compound; space group; case; method; remark; result; observed
monoclinic AgAu4Hf; C2/m; -; r²SCAN; -; "unscreened Drude plasma energy 5.20 eV; lowest of the three principal unscreened plasma energies 4.78 eV; energy of the lowest-lying plasmon 10.15 eV; solar absorptance of an opaque sample 45 %; light transmittance τ_v of a 10 nm layer 30 %; width of the hyperbolic region 0.00 eV"; -
pyrochlore bismuth platinate; -; Mn_Pt, in equilibrium with the competing phases the host would decompose into; r²SCAN with HSE06 band edges; further charges may be stable; formation energy in the -2 charge state with the Fermi level at the valence band maximum 2.73 eV; -
tetragonal ordered Hg0.8Cd0.2Se; I-4m2; temperature: 300; HSE06; without scattering by electrons; "BTE-calculated κ_latt in the direction of easiest heat flow at 300 K (DFT-HSE06) 1.30 W/(m K); Tr(κ_L)/3 of the isotope-pure crystal at 300 K from the phonon Boltzmann equation with HSE06 1.24 W/(m K); HSE06 lattice thermal conductivity in the a direction at 300 K from the phonon BTE 1.30 W/(m K); b-axis lattice thermal conductivity at 300 K (HSE06, phonon BTE) 1.30 W/(m K); lattice thermal conductivity along the c axis at 300 K (BTE, HSE06) 1.10 W/(m K)"; -
DyAlO3; Pnma; -; r²SCAN; 4f levels left out; "distance to the convex hull 0.0 meV per atom; theoretical density 7.78 g/cc"; density = 7.702 g/cm³ (perovskite, from unit-cell volume)
NbO(AsO4); P4/n; -; r²SCAN; -; E(VB) − E(VB−1) 0.00 eV; -
hexagonal MoP2V; P-6m2; -; PBEsol+DMFT; -; "maximum dynamically screened moment of a d shell in the paramagnetic state 0.287 Bohr magnetons; largest instantaneous d-shell magnetic moment 1.883 Bohr magnetons; quasiparticle mass renormalisation 1.200"; -
paraelectric antimony sulfoiodide; Pnma; based on the r²SCAN-rVV10 crystal structure; an optimally tuned hybrid with spin-orbit coupling; -; calculated E_g (direct) 2.44 eV; smallest direct gap = 1.88 eV (paraelectric, along c, 298 K, E parallel to c, absorption edge)
orthorhombic AlGaPSb; Pmc2_1; -; PET-OMAD-S (machine-learned potential); -; heat of formation -0.3 eV per atom; -